DFT results

Calculations on CuInW2O8 in C2/c with HSE yield a magnetic moment per formula unit of 0.00 μB.

With r²SCAN, we obtain for Ti6Sn2N in P-3m1, trigonal (remark: the magnetic order is undecided) a net magnetic moment of 0.00 μB/formula unit.

Calculations on Tl2LaCeS4 in P2/m, monoclinic with r2SCAN+rVV10 yield a magnetic moment per formula unit of 1.00 μB.

With r2SCAN+U+rVV10, we obtain for K2CuMnBr6 in I4/m, tetragonal a net moment of 4.0 μB per formula unit.

With SCAN+rVV10, we obtain for SmCsSe2 in R-3m, rhombohedral (remark: other calculations of this phase find no net moment) a total magnetic moment of 5.0 μB/formula unit.

With r²SCAN, we obtain for Ti2IrGa3 in P6_3/mmc, hexagonal a total magnetic moment of 0.00 μB per formula unit.

With r²SCAN, we obtain for Y5Pd2Tl in Cmcm, orthorhombic a magnetic moment per formula unit of 1.02 μB.

Calculations on Hf2TaNbC4 in P2/m with r²SCAN yield a total spin moment of 0.00 μB per formula unit.

With PBE+U, we obtain for YMn4Co3O12 in Im-3, cubic (remark: another spin order may be lower) a total magnetic moment of 22.0 μB/formula unit.

With r2SCAN+U, we obtain for Li2SrUCl8 in Cmmm a total spin moment of 2.00 μB/formula unit.

Calculations on Cu2NiSiS4 in Fmm2, orthorhombic with r²SCAN yield a magnetic moment per formula unit of 0.00 μB.

With revTPSS, we obtain for Fe2AlSe2 in I4/mmm, tetragonal (remark: another spin order may be lower) a magnetic moment of 5.70 μB/formula unit.